Simulation summary

## PbInSb2 in R-3m, no. 166
HSE results
wavenumber of the lowest-lying optical phonon at the Brillouin zone centre (negative if imaginary): 65.75 1/cm

## Co3MoB2 in P6/mmm, no. 191
HSE12s results
wavenumber of the lowest-lying optical phonon at the Brillouin zone centre (negative if imaginary): 88.24 1/cm

## Zn2Ca2Sb2O in P63/mmc, no. 194
PET-OMAD-S (machine-learned potential) results
wavenumber of the lowest-lying optical phonon at the Brillouin zone centre (negative if imaginary): 38.64 1/cm

## ZnCdMg2O4 in P-42m, no. 111
r²SCAN results
wavenumber of the lowest-lying optical phonon at the Brillouin zone centre (negative if imaginary): 110.9 1/cm
ε∞ (isotropic average): 3.686
n_avg (long-wavelength limit, mean over directions): 1.920

## BiPbO2Cl in Cmcm, no. 63
r²SCAN results
wavenumber of the lowest-lying optical phonon at the Brillouin zone centre (negative if imaginary): 68.53 1/cm
average κL at 300 K: 2.614 W/m·K

## AuAg2 in I4/mmm, no. 139, +3% biaxial strain in the (001) plane
EAM (force field) results
wavenumber of the lowest-lying optical phonon at the Brillouin zone centre (negative if imaginary): 88.92 1/cm

## Ga3B4P7 in I-4m2, no. 119, -1% biaxial strain in the (100) plane
r²SCAN results
wavenumber of the lowest-lying optical phonon at the Brillouin zone centre (negative if imaginary): 85.79 1/cm

## mu-phase Ni6Ta7
EAM (force field) results
wavenumber of the lowest-lying optical phonon at the Brillouin zone centre (negative if imaginary): 31.93 1/cm

## Fe6AlGaSi4 in I4/mmm
PET-MAD-S 1.6 (machine-learned potential) results
wavenumber of the lowest-lying optical phonon at the Brillouin zone centre (negative if imaginary): 163.0 1/cm

## In5Ga2Sb3As4 in R3m, -1.2% uniaxial strain along [0001]
GGA-PBEsol results
wavenumber of the lowest-lying optical phonon at the Brillouin zone centre (negative if imaginary): 21.44 1/cm

## Hf2Ge in I4/mcm
r²SCAN results
wavenumber of the lowest-lying optical phonon at the Brillouin zone centre (negative if imaginary): 93.21 1/cm

## In2Ga4PAs5 in Pmm2, -3.6% uniaxial strain along [001], other dimensions held
GGA-PBEsol results
wavenumber of the lowest-lying optical phonon at the Brillouin zone centre (negative if imaginary): 46.52 1/cm

## Al2CuLiSe4 in I-4, no. 82
LDA results
wavenumber of the lowest-lying optical phonon at the Brillouin zone centre (negative if imaginary): 67.26 1/cm
ε∞ (isotropic average): 6.639
n_avg (long-wavelength limit, mean over directions): 2.577
birefringence (ne − no): -0.013

## Al2BPAs2 in P3m1, no. 156
GGA-PBEsol results
wavenumber of the lowest-lying optical phonon at the Brillouin zone centre (negative if imaginary): 60.68 1/cm
average κL at 300 K: 12.51 W/m·K
κ_lat ⊥ c at 300 K: 12.03 W/m·K
c-axis phonon thermal conductivity κph at T = 300 K: 13.45 W/m·K
orientation-averaged phonon thermal conductivity at 300 K for isotopically pure material: 12.52 W/m·K

## Ba2ZnCuP2 in P-6m2
HSE results
wavenumber of the lowest-lying optical phonon at the Brillouin zone centre (negative if imaginary): 69.23 1/cm

## Sn2Pb2SeTe3 in R-3m, no. 166
GGA-PBEsol results
wavenumber of the lowest-lying optical phonon at the Brillouin zone centre (negative if imaginary): 34.40 1/cm

## Nb3Sc4Se in Cmmm, no. 65
HSE results
wavenumber of the lowest-lying optical phonon at the Brillouin zone centre (negative if imaginary): -81.71 1/cm

## ScGeS in P4/nmm, no. 129
HSE results
wavenumber of the lowest-lying optical phonon at the Brillouin zone centre (negative if imaginary): -76.11 1/cm

## In2AlGaN2Sb2 in Pm
GGA-PBEsol results
wavenumber of the lowest-lying optical phonon at the Brillouin zone centre (negative if imaginary): 34.38 1/cm

## Bi3AsS2Se4 in Cm
rVV10 results
wavenumber of the lowest-lying optical phonon at the Brillouin zone centre (negative if imaginary): 21.48 1/cm

## RbK3Na2As2 in P3m1
MACE-MPA-0 (machine-learned potential) results
wavenumber of the lowest-lying optical phonon at the Brillouin zone centre (negative if imaginary): 49.95 1/cm

## In2BNP2 in Cm, no. 8
GGA-PBEsol results
wavenumber of the lowest-lying optical phonon at the Brillouin zone centre (negative if imaginary): 67.16 1/cm

## AlMo in P4/mmm, no. 123
AM05 results
wavenumber of the lowest-lying optical phonon at the Brillouin zone centre (negative if imaginary): 206.5 1/cm

## TaGaSrO5 in C2/c, no. 15
GGA-PBEsol results
wavenumber of the lowest-lying optical phonon at the Brillouin zone centre (negative if imaginary): 63.93 1/cm